Within r2SCAN+U, MgFeRhO4 [P4_122, no. 91] (temperature: 300 K) is found to have a 50% thermal conductivity accumulation frequency of 72 1/cm and a 90% thermal conductivity accumulation frequency of 121 1/cm.
LaSeF [P-6m2, no. 187] (temperature: 300 K) was studied in r2SCAN, where its 50% thermal conductivity accumulation frequency equals 78 1/cm and its 90% thermal conductivity accumulation frequency equals 124 1/cm.
Within r2SCAN, chondrodite (Mg5Si2O8F2) (temperature: 300 K) is found to have a 50% thermal conductivity accumulation frequency of 96 1/cm and a 90% thermal conductivity accumulation frequency of 205 1/cm.
Within r2SCAN+rVV10, Sr5As4 [Cmce, no. 64] (temperature: 300 K) is found to have a 50% thermal conductivity accumulation frequency of 40 1/cm and a 90% thermal conductivity accumulation frequency of 120 1/cm.
Within r2SCAN, GeO2 [I-42d, no. 122] (temperature: 300 K) is found to have a 50% thermal conductivity accumulation frequency of 69 1/cm and a 90% thermal conductivity accumulation frequency of 181 1/cm.
Within r2SCAN, BaCeN2 [P63/mmc] (at 300 K) is found to have a 50% thermal conductivity accumulation frequency of 71 1/cm and a 90% thermal conductivity accumulation frequency of 216 1/cm.
ZnNiP4O12 [C2/c, no. 15] (temperature: 300 K) was studied in r2SCAN+U, where its 50% thermal conductivity accumulation frequency equals 56 1/cm.
Within r2SCAN, Li3SrMnN3 [R-3, no. 148] (temperature: 300 K) is found to have a 50% thermal conductivity accumulation frequency of 66 1/cm and a 90% thermal conductivity accumulation frequency of 177 1/cm.
Within r2SCAN+U, FeAlO(PO4) [P2_1/c, no. 14] (temperature: 300 K) is found to have a 50% thermal conductivity accumulation frequency of 58 1/cm and a 90% thermal conductivity accumulation frequency of 173 1/cm.
Within r2SCAN, Li2GeO3 [Cmc2_1, no. 36] (temperature: 600 K) is found to have a 50% thermal conductivity accumulation frequency of 75 1/cm and a 90% thermal conductivity accumulation frequency of 275 1/cm.
MgZnHfO4 [Imma] (at 600 K) was studied in r2SCAN, where its 50% thermal conductivity accumulation frequency equals 58 1/cm and its 90% thermal conductivity accumulation frequency equals 182 1/cm.
B2 TiCo (temperature: 300 K) was studied in r2SCAN, where its 50% thermal conductivity accumulation frequency equals 163 1/cm and its 90% thermal conductivity accumulation frequency equals 249 1/cm.
Within r2SCAN, Sr3SiP4 [Pnma] (at 300 K) is found to have a 50% thermal conductivity accumulation frequency of 42 1/cm and a 90% thermal conductivity accumulation frequency of 107 1/cm.
Co3V2O8 [Cmc2_1, no. 36] (temperature: 300 K) was studied in r2SCAN+U, where its 50% thermal conductivity accumulation frequency equals 66 1/cm and its 90% thermal conductivity accumulation frequency equals 141 1/cm.
CaGa2S4 [Fddd] (at 300 K) was studied in r2SCAN, where its 50% thermal conductivity accumulation frequency equals 40 1/cm and its 90% thermal conductivity accumulation frequency equals 91 1/cm.
HfTeO5 [C2/c, no. 15] (temperature: 300 K) was studied in r2SCAN, where its 50% thermal conductivity accumulation frequency equals 85 1/cm and its 90% thermal conductivity accumulation frequency equals 184 1/cm.
Within r2SCAN, moganite-type AlPO4 (temperature: 600 K) is found to have a 50% thermal conductivity accumulation frequency of 62 1/cm.
Within r2SCAN, Ti4GeSi7 [P-1] (at 600 K) is found to have a 50% thermal conductivity accumulation frequency of 106 1/cm and a 90% thermal conductivity accumulation frequency of 274 1/cm.
kotulskite (PdTe) [P63/mmc] (at 300 K) was studied in r2SCAN, where its 50% thermal conductivity accumulation frequency equals 46 1/cm and its 90% thermal conductivity accumulation frequency equals 102 1/cm.
Ta2VO6 [C2/m] (at 300 K) was studied in r2SCAN+U, where its 50% thermal conductivity accumulation frequency equals 59 1/cm and its 90% thermal conductivity accumulation frequency equals 325 1/cm.
Within r2SCAN, BaTaSbO6 [P-31c] (at 300 K) is found to have a 50% thermal conductivity accumulation frequency of 56 1/cm and a 90% thermal conductivity accumulation frequency of 202 1/cm.
Within r2SCAN, Ca7Mg2N6 [C2/m, no. 12] (temperature: 300 K) is found to have a 50% thermal conductivity accumulation frequency of 85 1/cm and a 90% thermal conductivity accumulation frequency of 287 1/cm.
Within r2SCAN, half-Heusler TiPtSn [F-43m, no. 216] (temperature: 300 K) is found to have a 50% thermal conductivity accumulation frequency of 53 1/cm and a 90% thermal conductivity accumulation frequency of 115 1/cm.
Within r2SCAN+U, BaDy2MnO5 [Pnma, no. 62] (temperature: 600 K) is found to have a 50% thermal conductivity accumulation frequency of 49 1/cm and a 90% thermal conductivity accumulation frequency of 192 1/cm.